Simulation summary

FeOCl-type zirconium nitride bromide was studied in HSE06, where its theoretical band gap equals 2.88 eV.
Hg₆(PF₆)Te₄F₃ in R3 was studied in r2SCAN, where its theoretical band gap equals 3.10 eV.
Within HSE06, CsRbGeF₆ in P3m1 is found to have a theoretical band gap of 8.44 eV.
cubic rubidium perchlorate in F4̄3m (start: r²SCAN) was studied in GW (G₀W₀@r2SCAN), where its theoretical band gap equals 9.26 eV.
dilanthanum tritelluride in R3̄c was studied in r2SCAN+rVV10, where its theoretical band gap equals 1.17 eV. In the lab, La2Te3 (I-43d) shows a band gap of 1.4 eV.
Within r2SCAN, ordered Ge₀.₂₅Si₀.₇₅ in P4̄m2 is found to have a theoretical band gap of 0.56 eV.
PbSn₂S₂I₂ in C2/m was studied in HSEsol, where its theoretical band gap equals 1.67 eV.
Within HSE06, KSc₂F₇ in Cmmm is found to have a theoretical band gap of 8.34 eV.
2H-carborundum (+1.5% isotropic strain within the (0001) plane) was studied in GFN1-xTB (tight binding), where its theoretical band gap equals 2.84 eV. In experiments on unstrained SiC (2H, P63mc), the band gap is 3.3 eV (indirect).
Within HSE06, Na₂PdTe₂ in Cmc2₁ is found to have a theoretical band gap of 1.09 eV.
Within PBE, IrBe in Cmcm is found to have a theoretical band gap of 0.00 eV.
Within PBEsol, Ti₂NbVN₄ in Pmmm is found to have a theoretical band gap of 0.00 eV.